Computed values

[r2SCAN] IrCa5 [Pnma, No. 62] (remark: metallic, and in good metals electrons carry most of the heat): bulk-to-shear modulus ratio = 1.63, longitudinal elastic wave velocity (v_l) = 3.80 km s⁻¹, shear sound velocity = 2.21 km s⁻¹, Debye-averaged speed of sound = 2.45 km s⁻¹, Debye temperature θ_D = 225 K, minimal lattice thermal conductivity (k_min) = 0.44 W m-1 K-1